Simulation summary

1. BaUO<sub>3</sub> (barium uranium oxide) in Imma, No. 74: r2SCAN+U shifted to the HSE06 gap n(0) 2.04, high-frequency dielectric constant ε<sub>∞</sub> 4.17, 589 nm refractive index 2.10, static electronic birefringence 0.007, optical anisotropy Δn (589 nm) 0.006, E<sub>onset</sub> (direct absorption, α = 1/μm) 3.05 eV
2. Hf<sub>5</sub>MnFe<sub>4</sub> intermetallic in P4/mmm, No. 123: r2SCAN shortest Hf–Fe distance 2.70 Å, shortest Hf–Mn distance 2.81 Å
3. Be<sub>2</sub>CoCl<sub>6</sub> (beryllium cobalt chloride) in C2/c, No. 15: HSE06 calculated energy gap 4.64 eV
4. Au<sub>2</sub>Ag<sub>7</sub> intermetallic in P-31m, No. 162, substitutional Pt on the Ag site (next to 10 Ag and 2 Au), 1 in 21: BEEF-vdW (remark: doubtful) density of states within about 0.4 eV of the Fermi energy 0.256 states/eV per atom
5. Sr2FeOsO6 in Fm-3m: HSE06 calculated energy gap 1.79 eV
6. BaMg<sub>2</sub>ZnIn intermetallic in I4mm, No. 107: r2SCAN plasma frequency 4.13 eV, rms Fermi velocity ⟨v_F²⟩^(1/2) 5.38 ×10⁵ m/s, ρ·λ 17.5 ×10⁻¹⁶ Ω m², smallest principal plasma frequency 3.88 eV, largest principal plasma frequency 4.60 eV, figure of merit ρλ along the optimal transport axis 17.0 ×10⁻¹⁶ Ω m²
7. Ba2Mn2Bi2O in P63/mmc, at 300 K: r2SCAN+rVV10 lattice contribution to the thermal conductivity 3.5 W/m-K, κ<sub>lat</sub> without phonon-isotope scattering 3.5 W/m-K, lattice thermal conductivity of a polycrystal with 100 nm grains 2.3 W/m-K, lattice component of thermal diffusivity 2.5 mm²/s, C<sub>V</sub>/V 1.38 MJ/(m³ K), heat-capacity-weighted anharmonic linewidth (% of frequency) 1.1
8. NdCdGa intermetallic in P-62m, No. 189, hole transport: HSE06 Seebeck coefficient S at T = 300 K and doping concentration 1e+18 cm⁻³ -13 μV/K, Seebeck coefficient S at T = 300 K and doping concentration 1e+19 cm⁻³ -13 μV/K, Seebeck coefficient S at T = 300 K and doping concentration 1e+20 cm⁻³ -15 μV/K, Seebeck coefficient S at T = 300 K and doping concentration 1e+21 cm⁻³ 22 μV/K
9. KRbI₂BrCl in P1: r2SCAN electron effective mass m* 0.92 m₀
10. La<sub>10</sub>N<sub>3</sub>Si<sub>8</sub> in P-62m, No. 189: r2SCAN average atomic basin volume of lanthanum from Bader analysis 22.9 Å^3, average atomic basin volume of silicon from Bader analysis 28.2 Å^3, average atomic basin volume of nitrogen from Bader analysis 16.2 Å^3
11. Pd<sub>2</sub>InGa<sub>2</sub> intermetallic in P-3m1, No. 164: r2SCAN bulk modulus K 107 GPa
12. Cu<sub>2</sub>NiPaO<sub>6</sub> (copper nickel protactinium oxide) in C2/c, No. 15: r2SCAN+U E<sub>f</sub> -1.87 eV per atom
13. C28H24N2O4S4 in P-1: HSE06 calculated smallest direct gap 1.94 eV, bandgap calculated with spin–orbit coupling (SOC) 1.73 eV
14. GaSSi in R-3m, No. 166: HSE06 calculated smallest direct gap 1.87 eV
15. CuV<sub>3</sub>Se<sub>6</sub> (copper vanadium selenide) in P-1, No. 2, double counting: fixed, bands: r2scan, kelvin: 600: r2SCAN+DMFT at 600 K with a fixed double counting percentage of magnetic-ion-derived states at the poorer edge of the DMFT gap E<sub>g</sub>, reported as 0 if E<sub>g</sub> is zero or set by a wide band 0.00 %
16. Zr2Ni21B6 in Fm-3m: r2SCAN λ 0.25, percentage of the electron-phonon coupling constant λ from the three lowest branches 6 %, superconducting T<sub>c</sub> 0.00 K, superconducting critical temperature T<sub>c</sub> (anisotropic calculation) 0.00 K, electronic heat capacity coefficient renormalised by electron-phonon coupling 60 mJ/(K² mol of formula units), Fermi-level density of states g(E<sub>F</sub>) summed over spin 0.70 per eV per atom